Formula  Space group  System  Functional  Remark  Result
orthorhombic Al₅Ca₂Cu₅ (001) surface  Pmmm  CaCu termination above Cu  DFT (r2SCAN)  -  work function 2.97 eV
orthorhombic S₄SrTb₂  Pnma  at 300 K  DFT (r2SCAN)  -  third-order anharmonic force in classically sampled thermal configurations as a percent of the harmonic force 18; four-phonon scattering as a percentage of all scattering of heat-carrying phonons 9; percentage of lattice thermal conductivity from wave-like tunnelling 9
tetragonal Al₂Rh₄ScTi  P4/mmm  -  DFT (r2SCAN)  -  unscreened intraband plasma energy 3.58 eV; lowest-energy plasmon 16.06 eV; total solar absorptance of an opaque surface 51 %; T_lum (film thickness 10 nm) 33 %; width of the hyperbolic region 0.00 eV; mean ε2 over 800–2500 nm (interband only, no Drude term) 19
trigonal Cu₃Se₄  P3̄m1  -  r2SCAN+rVV10, from the optical spectrum  -  ω_p,intra 3.53 eV
monoclinic At₄NaSc  P2/m  -  r2SCAN+rVV10  -  valence band DOS mass 2.4 m_0; valence band effective density of states N_v at 300 K 9.4e+19 per cm³; splitting of the top two valence bands 0.07 eV
tetragonal NaScTe  I4/mmm  -  DFT (PBEsol)  -  ρ 4.12 g/cm3; energy relative to the most stable decomposition products 123 meV per atom; D(E_F) 0.43 per eV per atom
monoclinic AlCa₄Ga₇O₁₆  Pm  -  DFT (r2SCAN)  -  heat of formation -2.54 eV/atom
Co3Ga2  P4/mmm  -  DFT (r2SCAN)  the magnetic order is undecided  largest atomic magnetic moment 2.19 μ_B; net magnetization 0.49 T; absolute value of the spin polarization at E_F 30 %; energy gain of the FM state over the most stable alternative spin configuration 73 meV per magnetic atom
ScMg2Ir  Cmcm  -  DFT (r2SCAN)  -  second-order elastic constant C11 124 GPa; second-order elastic constant C12 101 GPa; second-order elastic constant C13 58.1 GPa; second-order elastic constant C22 108 GPa; second-order elastic constant C23 55.7 GPa; second-order elastic constant C33 121 GPa
rhombohedral F₆PbSr  R3̄m  on the lattice of SrGeF6  DFT (PBEsol)  -  wavenumber of the lowest-lying optical phonon at the Brillouin zone centre (negative if imaginary) -139.3 cm^-1
rock-salt NZr  Fm3̄m  at 300 K  DFT (r2SCAN)  -  frequency at which the normalised accumulated lattice thermal conductivity reaches 50% 123 cm^-1; frequency at which the normalised accumulated lattice thermal conductivity reaches 90% 190 cm^-1
Sr2Mn2O5  Pbam  (100) surface, ending in half a plane of O over O and SrO  r2SCAN+U  -  μ_loc (topmost Mn atoms) 3.74 μ_B
orthorhombic S₃SeZr₂  Pmn2₁  -  r2SCAN+rVV10  -  Pugh ratio (K/G) 1.66; longitudinal speed of sound 3.94 km/s; v_t 2.28 km/s; average sound speed v_avg 2.53 km/s; Debye temperature 261 K; minimum lattice thermal conductivity κ_min 0.57 W/m·K
tetragonal Sn₂TmZn  P4/nmm  -  DFT (r2SCAN)  -  Tm-5d N(E_F) per eV per Tm atom 0.60; Zn-3d N(E_F) per eV per Zn atom 0.011; Sn-5s N(E_F) per eV per Sn atom 0.043; Sn-5p N(E_F) per eV per Sn atom 0.34
hexagonal AlNTi₂  P6₃/mmc  +0.8% uniaxial strain along [0001]  DFT (r2SCAN)  -  density of states within about 0.2 eV of the Fermi energy 0.456 states/eV per atom; strain energy 0.695 meV per atom; σ (uniaxial, tension positive) 2.122 GPa
Ti6C3N2  C2/m  -  hybrid DFT (HSE06)  -  computed E_gap 0.00 eV